Computed values

Bi₄Pd₃PtY₄ (#215) by PBEsol → density 9.705 g/cm³, mean distance to the nearest neighbour 2.861 Å, lattice constant a 6.633 Å, mean distance from the Y site to its 4 nearest neighbours 2.872 Å
Ba₂NiO₄ (#139) by r2SCAN+U (remark: may be too low, without LO-TO splitting) → highest phonon frequency 479 cm-1
Al₃NO₃ glass, C_{Al}, site-averaged by HSE06 (remark: this method failed its lab check in oxides; a learned potential made the glass) → effective correlation energy U (charge 0) -1.22 eV
O₅TaV (#62) by r²SCAN → formation energy -2.83 eV/atom
SiGe(110)/Rb₂S(110) junction by r2SCAN+rVV10 → work of separation 0.86 J/m², shortest distance across 2.19 Å, interface dipole 3.67 eV
A-type Y2O3 (P-3m1), P substituting for O (6-fold site), 1 in 27 by r2SCAN+rVV10 → calculated widest gap near the Fermi level 2.492 eV, calculated gap between filled and empty levels 0.597 eV [experiment: undoped Y2O3 (Ia-3): band gap 5.6 eV (approximate)]
BiScZr₂ (#63) by r2SCAN with the coupling to phonons → Sommerfeld coefficient γ in r2SCAN 13.48 mJ/(mol K²)
O₈Sr₆Zr (#225), [111] axis strained by +4.5%, remaining dimensions unchanged by PBEsol → energy relative to the unstrained cell 17.35 meV/atom, uniaxial stress, positive in tension 7.096 GPa
Pd7Ge2Sb (I4/mmm) by r²SCAN → plasma frequency 4.94 eV, rms Fermi velocity 6.60 ×10⁵ m/s, resistivity times mean free path 14.0 ×10⁻¹⁶ Ω m², lowest plasma frequency 4.67 eV, highest plasma frequency 5.08 eV, resistivity times mean free path along best axis 13.2 ×10⁻¹⁶ Ω m²
BaRh₂Sn₂Sr (#99) by r²SCAN → quadrupole coupling size (Sr) 12.8 MHz, highest NQR line (Sr) 2.13 MHz, field gradient Vzz (Rh) 1.79 ×10²¹ V/m², field gradient's asymmetry (Rh) 0.63
FeCoRuGe (F-43m), 1 + 1 superlattice by LDA → calculated band gap 0.00 eV
C₂CoO₆Sr (#2) by r2SCAN+U → field gradient Vzz (Sr) -3.72 ×10²¹ V/m², field gradient's asymmetry (Sr) 0.10, quadrupole coupling size (Sr) 27.4 MHz, highest NQR line (Sr) 4.56 MHz, field gradient Vzz (Co) 9.54 ×10²¹ V/m², field gradient's asymmetry (Co) 0.07
ordered In₀.₅Al₀.₅N (#166), under biaxial strain of +1.6% in the (112̄0) plane, other dimensions fixed by LDA → energy relative to the unstrained cell 8.831 meV/atom, mean in-plane stress, positive in tension 8.218 GPa
magnesium ditantalate (#60), conduction electrons by r2SCAN+SOC → Seebeck coefficient at 300 K (doping 1e+18 per cm³) -708 μV/K, Seebeck coefficient at 300 K (doping 1e+19 per cm³) -510 μV/K, Seebeck coefficient at 300 K (doping 1e+20 per cm³) -314 μV/K, Seebeck coefficient at 300 K (doping 1e+21 per cm³) -135 μV/K
Cl₄F₂GeRb₂ (#12) by r2SCAN+SOC → calculated band gap 3.67 eV
TiVGe4 (F222) by PBEsol → volume 14.8 Å³/atom
MgPb₂Se₄Zn (#47) by MACE-MPA-0 (machine-learned potential) (remark: without LO-TO splitting) → highest zone-center phonon 168 cm-1
alpha-aluminum(III) oxide, nearest-neighbor Mg_{Al}–Hᵢ pair by r²SCAN → metastable transition level above valence band (0/-1) 5.74 eV, metastable transition level above valence band (-1/-2) 4.62 eV
HgGa2TeS3 (P1) by r2SCAN+rVV10 → mean Bader basin volume (Hg) 25.5 Å³, mean Bader basin volume (Ga) 13.8 Å³, mean Bader basin volume (Te) 35.8 Å³, mean Bader basin volume (S) 28.3 Å³
Ag₅Al₄Co₄Cu (#2) by r²SCAN → volume 13.9 Å³/atom
pseudocubic cadmium indium selenide by r2SCAN+rVV10 and r2SCAN → strongest Raman line 143 cm-1, strongest Raman line percent of area 51, strongest Raman line efficiency 3800 ×10⁻⁹ per cm per sr, total Raman efficiency 7400 ×10⁻⁹ per cm per sr, mean electronic permittivity 6.69
CN₄Si₂ (#41), B_{Si}, at the chemical potentials of the host's decomposition phases by r2SCAN with HSE06 band edges (remark: further charges may be stable) → formation energy with Fermi level in mid gap 1.18 eV
Ca₃NSi (#221) by r²SCAN → site moments (Si) 0.33 μB
Ge₅Ir₂ (#15) by r²SCAN → interband ε2 (3 eV) 18, interband ε2 (5 eV) 15
BeTe(110) with a Hf₃Rh₅ overlayer by r2SCAN with HSE06 band edges (remark: this method failed its lab check) → electron barrier 1.56 eV, hole barrier 0.85 eV
AlGaNbTi (#47) by PET-OMat-S (machine-learned potential) → shear modulus (Hill average) 64.69 GPa, Young's modulus (Hill average) 166.8 GPa, Poisson's ratio (Hill average) 0.289, longitudinal speed of sound in a polycrystal 5.995 km/s, transverse speed of sound in a polycrystal 3.266 km/s, elastic Debye temperature 428.1 K
Ba₂Sb₂Zn (#72) by r²SCAN → r2SCAN gap without the coupling 0.59 eV
Ge₃Se₂Te (#156), F_{Te}, at the allowed chemical potentials that minimize its formation energy by r2SCAN+rVV10 with HSE06 band edges → formation energy with Fermi level at valence band top (charge +1) 1.14 eV, formation energy with Fermi level at valence band top (charge 0) 1.80 eV, formation energy with Fermi level at valence band top (charge -1) 1.90 eV
Cs₈F₃H₅ (#166) by HSE06 → calculated band gap 3.58 eV
zincblende carborundum, H_{C} by DD-RSH-CAM (remark: further charges may be stable) → transition level above valence band (+3/+1) 1.05 eV, transition level below conduction band (+3/+1) 1.41 eV, transition level above valence band (+1/0) 2.19 eV, transition level below conduction band (+1/0) 0.26 eV
LiMgNaSi (#216) by r²SCAN → volume 18.1 Å³/atom
bixbyite diindium trioxide, Hf diffusing interstitially, q = +4 by r²SCAN (remark: In r2SCAN a form with the displaced host atom further from the guest, or the host further rearranged, lies up to 0.9 eV below the lowest compact form) → migration barrier (in all three dimensions) 1.60 eV